| crystal | theory | remark | valence-band edge of the film above that of the substrate [eV] | conduction-band edge of the film above that of the substrate [eV] |
|---|---|---|---|---|
| Fm-3m CeO2(110) on P-4m2 Si3Ge(112) [diamond structure (110)] | r2SCAN+rVV10 with HSE06 band edges | - | -2.42 | 0.23 |
| P6₃/mmc WS₂(0001)/F-43m AlP(110) junction | r2SCAN+rVV10 with HSE06 band edges | - | 0.89 | 0.13 |
| R-3m TlBiS2(10-14) on R-3m RbLuS2(10-14) | r2SCAN+rVV10 with HSE06 band edges | - | 1.19 | -1.65 |
| P21 HfZrO4(102) [ferroelectric hafnia (210)] on R-3 CaPdF6(01-12) | r2SCAN+rVV10 with HSE06 band edges | - | 2.01 | 3.29 |
| P-4m2 InGaSb₂(001) [zincblende (100)]/P4₂/mmc PtS(110) junction | r2SCAN+rVV10 with HSE06 band edges | - | 0.76 | -0.69 |
| Pnma Sb₂S₃(100)/I-4 Cu₂ZnSnSe₄(100) junction | r2SCAN+rVV10 with HSE06 band edges | - | -0.75 | 0.28 |
| Cmc2₁ BaMgF₄(010)/I-42d CuGaSe₂(101) junction, lattice match 2 | r2SCAN+rVV10 with HSE06 band edges | - | -4.82 | 3.28 |
| P-4m2 AlGaAs₂(001) [zincblende (100)]/F-43m GaP(100) junction, lattice match 2 | r2SCAN+rVV10 with HSE06 band edges | not checked against measurements | 0.28 | -0.19 |
| Fd-3m Mg₂GeO₄(110)/Pmc2₁ ScAlN₂(010) [wurtzite (10-10)] junction, lattice match 2 | r2SCAN+rVV10 with HSE06 band edges | - | -3.08 | -2.04 |
| Aea2 Si₂CN₄(100)/I-42m Cu₂HgSiTe₄(110) junction | r2SCAN+rVV10 with HSE06 band edges | - | -2.18 | 2.89 |
| I41/a AgTcO4(001) on Pbca HfO2(010) | r2SCAN+rVV10 with HSE06 band edges | - | 0.381 | -3.11 |
| P42/mnm SnO2(110) on C2/m In2Si2O7(010) | r2SCAN+rVV10 with HSE06 band edges | - | -2.16 | -4.08 |
| P2₁/c HfO₂(10-1)/P2₁/c La₂SiO₅(100) junction, lattice match 2 | r2SCAN+rVV10 with HSE06 band edges | - | -0.0344 | -0.611 |
| I4/mmm Na₂HgO₂(001)/C2/c BiVO₄(010) junction | r2SCAN+rVV10 with HSE06 band edges | - | 1.99 | 1.64 |
| F-43m GaSb(110)/I-42d CuGaS₂(110) junction | r2SCAN+rVV10 with HSE06 band edges | - | 0.999 | -0.571 |
| P-4m2 InGaAs₂(112) [zincblende (110)]/I4mm BaSrTi₂O₆(100) [perovskite (110)] junction | r2SCAN+rVV10 with HSE06 band edges | - | 3.12 | 0.37 |